Simulation summary

We ran DFT-r2SCAN on Ba₄Zn₂PNAs₂ (Pm) and found that its conventional cell volume is 288.7 Å³ and its number of formula units Z is 1.
When LiCuInAlTe₄ (I4̄) is calculated with vdW-DF2, the unit-cell volume (16 atoms) is 530.7 Å³ and the volume per atom is 33.17 Å³.
We ran PET-OMat-S (machine-learned potential) on Pb₄SSe₂Te (P4/mmm) and found that its cell volume is 246.0 Å³ and its number of formula units Z is 1.
We ran rev-vdW-DF2 on Sr₂Ir (Fm3̄m) and found that its volume of the unit cell (12 atoms) is 372.6 Å³ and its volume per atom is 31.05 Å³.
We ran DFT-r2SCAN on Cu₂BeGeS₄ (I4̄) and found that its volume of the conventional unit cell (Z = 2) is 274.2 Å³.
We ran DFT-PBE on KTaB₂O₆ (Pmn2₁) and found that its volume of the conventional unit cell is 282.6 Å³, its number of formula units Z is 2 and its volume per atom is 14.13 Å³.
We ran DFT-r2SCAN on Cs₁₄(Te₃)(PO₄)₄ (P1) and found that its unit cell volume is 950.2 Å³ and its number of formula units Z is 1.
We ran DFT-PBEsol on CuAu-ordered CuInS₂ and found that its conventional cell volume is 83.06 Å³ and its number of atoms in the cell is 4.
We ran DFT (LDA) on Ge₂SiN₄ (Fd3̄m) and found that its volume of the conventional unit cell is 511.3 Å³, its number of atoms in the cell is 56 and its volume per atom is 9.130 Å³.
We ran DFT-r2SCAN on Lu₂ScInO (P4/mmm) and found that its unit cell volume (Z = 1) is 95.48 Å³ and its volume per atom is 19.10 Å³.
We ran DFT-PBE on hcp Ni (P6₃/mmc) and found that its unit-cell volume (2 atoms) is 21.83 Å³.
We ran SevenNet-l3i5+D3(BJ) (machine-learned potential) on rutile MgF₂ (P4₂/mnm) and found that its unit cell volume (Z = 2) is 66.12 Å³.
We ran DFT-r2SCAN on Mg2SnSiN4 (Ama2) and found that its unit-cell volume is 390.4 Å³ and its number of formula units Z is 4.
When Cs2ZnCl4 (I4/mmm) is calculated with PBE0, the cell volume V is 444.0 Å³ and the number of atoms in the cell is 14.
We ran DFT-HSE06 on Hf₂TiO (Cc) and found that its unit cell volume is 256.2 Å³ and its number of atoms in the cell is 16.
When In2ScPd3 (P4/mmm) is calculated with BEEF-vdW, the cell volume is 111.1 Å³, the number of formula units Z is 1 and the volume per atom is 18.51 Å³.
When Sb2TeO6 (Aea2) is calculated with DFT-PBEsol, the unit cell volume (Z = 4) is 486.1 Å³.
We ran DFT-r2SCAN on Ti2Al (P63/mmc) and found that its unit-cell volume is 98.70 Å³ and its number of formula units Z is 2.
We ran MACE-MPA-0+D3(BJ) (machine-learned potential) on Bi₃AsS₂Se₄ (Cm) and found that its unit cell volume (20 atoms) is 520.4 Å³.
We ran Stillinger-Weber (force field) on Cd₃Zn₃SSe₅ (Cm) and found that its volume of the conventional unit cell is 592.1 Å³ and its number of formula units Z is 2.
When RbNa2SbSeS3 (Cm) is calculated with PET-OMAD-S+D3(BJ) (machine-learned potential), the unit cell volume is 397.3 Å³ and the number of atoms in the cell is 16.
We ran DFT-HSE06 on WHfSi₂ (Imm2) and found that its conventional cell volume (8 atoms) is 128.9 Å³.
We ran DFT-PBEsol on RbLi2AsBr6 (R-3) and found that its unit cell volume (hexagonal axes, 30 atoms) is 944.3 Å³.
When C₁₆H₁₂O₂ (P2₁/c) is calculated with rVV10, the cell volume (Z = 4) is 1146 Å³ and the volume per atom is 9.551 Å³.